kesterite CZGeSe by DFT-r2SCAN => cell volume (Z = 2) 348.7 Å³
bismuth antimonide (R3m) by PET-OMat-S (machine-learned potential) => cell volume (hexagonal axes, 6 atoms) 205.9 Å³
Co (Im-3m) by DFT-PBEsol => cell volume 21.06 Å³, number of atoms in the cell 2
SrMgTiO4 (Cmc21) by DFT-r2SCAN => cell volume (28 atoms) 320.9 Å³
Ca4Sc6O13 (I-43m) by MACE-MPA-0 (machine-learned potential) => cell volume 848.7 Å³, number of atoms in the cell 46
indium vanadium iodide InVI₃ (Cmcm) by r2SCAN+U => cell volume (Z = 4) 701.6 Å³
NiCuSn₂ intermetallic (P-3m1) by DFT-PBE => cell volume (Z = 1) 73.45 Å³
minium (trilead tetraoxide) by r2SCAN+rVV10 => cell volume 512.4 Å³, number of atoms in the cell 28